DFT results

Crystal & Symmetry & Case & experimental value & Theory & Remark & Result \\
\hline
ZnCd6S7 & R3m, #160 & - & - & PET-OMat-S (machine-learned potential) & - & lowest ω_opt(Γ) (< 0 if imaginary) 23.48 cm^-1; mean phonon thermal conductivity κ_ph at a temperature of 300 K 7.838 W m⁻¹ K⁻¹; κ_ph(300 K) perpendicular to the c axis 7.699 W m⁻¹ K⁻¹; lattice contribution to the c-axis thermal conductivity at room temperature 8.116 W m⁻¹ K⁻¹; isotopically pure lattice thermal conductivity κ_pure at room temperature, averaged over x, y and z 8.080 W m⁻¹ K⁻¹ \\
Zr2Sc4SiS5 & C2/m, #12 & - & - & DFT (r2SCAN) & - & E_p,mid/E_p,max of the three principal plasma energies 0.86; solar absorptance of a flat surface 44 %; T_vis (daylight, 200 nm thick film) 0.00 %; quasi-static Q_LSPR (−ε_1/ε_2) at 555 nm 0.00; reflectivity at 555 nm 32 %; polarization-dependent reflectance difference (555 nm) 12 points \\
AgTl2AsSe4 & P1 & Hg substituting for Ag, 1 in 4 & - & DFT (PBEsol) & - & computed largest energy gap near the Fermi level 0.713 eV; computed E_LUMO − E_HOMO 0.000 eV \\
Au2Cs6ICl3 & C2/m, #12 & - & - & r2SCAN+rVV10 & - & principal component of the electric field gradient at the iodine site -1.64 ×10²¹ V/m²; η_Q(I) 0.42; abs(C_Q) for I 27.4 MHz; highest NQR transition frequency for I 7.94 MHz \\
Ta2VIr & Fm-3m & - & - & DFT (r2SCAN) & - & N(E_F) 0.28 per eV per atom \\
Ti4CoZn & P4/mmm & - & - & DFT (r2SCAN) & - & optical dielectric constant (real part, 633 nm) 1.5; imaginary part of the dielectric function at 633 nm 30 \\
CoCr3 & Cmcm, #63 & - & - & DFT (PBEsol) & doubtful; without LO-TO splitting & maximum zone-center phonon frequency (no LO-TO splitting) 331 cm^-1 \\
high-temperature clinoenstatite (MgSiO3) & C2/c & at 300 K & MgSiO3 (enstatite, Pbca): thermal conductivity 4.34 W/(m K) (293 K) & DFT (r2SCAN) & - & lattice thermal conductivity along the a axis 7.0 W m⁻¹ K⁻¹; κ_L,b 6.2 W m⁻¹ K⁻¹; lattice thermal conductivity κ_l in the c direction 12 W m⁻¹ K⁻¹ \\